Simulation summary

Calculations on ZrTa2Al4 (I4/mmm, tetragonal) with PET-OMat-S (machine-learned potential) yield an isotropic shear modulus μ (Hill approximation) of 80.34 GPa, an isotropic Young's modulus in the Voigt–Reuss–Hill (VRH) scheme of 199.4 GPa, an elastic tensor component C11 of 227.9 GPa, an elastic tensor component C12 of 79.98 GPa, an elastic tensor component C13 of 85.60 GPa and an elastic tensor component C33 of 197.4 GPa. With PET-OMat-S (machine-learned potential), we obtain for MgSbTe2Br (C2/m, monoclinic) an isotropic shear modulus μ (Hill approximation) of 10.38 GPa, an isotropic Young's modulus in the Voigt–Reuss–Hill (VRH) scheme of 25.94 GPa, a Poisson's ratio (Hill) of 0.249, a vL (polycrystal) of 2.536 km s⁻¹, a transverse sound velocity vt of the polycrystalline aggregate of 1.465 km s⁻¹ and an elastic-constant Debye temperature TD of 150.9 K. With MACE-MPA-0 (machine-learned potential), we obtain for Al4BN4As (R3m, rhombohedral) an isotropic shear modulus μ (Hill approximation) of 29.93 GPa, an isotropic Young's modulus in the Voigt–Reuss–Hill (VRH) scheme of 83.50 GPa, an elastic tensor component C11 of 263.7 GPa, an elastic tensor component C12 of 141.0 GPa, an elastic tensor component C13 of 32.15 GPa and an elastic tensor component C33 of 268.8 GPa. With DFT-r2SCAN, we obtain for TiVRu2Si4 (P4/mmm, tetragonal) an isotropic shear modulus μ (Hill approximation) of 54.08 GPa, an isotropic Young's modulus in the Voigt–Reuss–Hill (VRH) scheme of 149.2 GPa, an elastic tensor component C11 of 301.4 GPa, an elastic tensor component C12 of 171.8 GPa, an elastic tensor component C13 of 148.3 GPa and an elastic tensor component C33 of 313.8 GPa. Calculations on Zr5SnN8 (F-43m, cubic) with PET-OMAD-S (machine-learned potential) yield an isotropic shear modulus μ (Hill approximation) of 94.12 GPa, an isotropic Young's modulus in the Voigt–Reuss–Hill (VRH) scheme of 243.8 GPa, an elastic tensor component C11 of 288.9 GPa, an elastic tensor component C12 of 153.5 GPa, an elastic tensor component C44 of 117.4 GPa and a Poisson's ratio (Hill) of 0.295. Calculations on Y10CP (R-3m, rhombohedral) (1:1 superlattice) with SevenNet-0 (machine-learned potential) yield an isotropic shear modulus μ (Hill approximation) of 9.91 GPa, an isotropic Young's modulus in the Voigt–Reuss–Hill (VRH) scheme of 27.87 GPa, an elastic tensor component C11 of 65.53 GPa, an elastic tensor component C12 of 42.84 GPa, an elastic tensor component C13 of 41.44 GPa and an elastic tensor component C33 of 60.79 GPa. Calculations on YTeF (Cmcm, orthorhombic) with PET-MAD-S 1.6 (machine-learned potential) yield an isotropic shear modulus μ (Hill approximation) of 27.56 GPa, an isotropic Young's modulus in the Voigt–Reuss–Hill (VRH) scheme of 69.35 GPa, a Γ-point frequency of the computational cell's topmost phonon branch of 427.9 cm-1, a Poisson's ratio (Hill) of 0.258, a vL (polycrystal) of 4.033 km s⁻¹ and a transverse sound velocity vt of the polycrystalline aggregate of 2.302 km s⁻¹. With MACE-MPA-0 (machine-learned potential), we obtain for MgCdZnS3 (P3m1) an isotropic shear modulus μ (Hill approximation) of 19.99 GPa, an isotropic Young's modulus in the Voigt–Reuss–Hill (VRH) scheme of 53.69 GPa, an elastic tensor component C11 of 88.65 GPa, an elastic tensor component C12 of 42.06 GPa, an elastic tensor component C13 of 37.10 GPa and an elastic tensor component C33 of 102.9 GPa.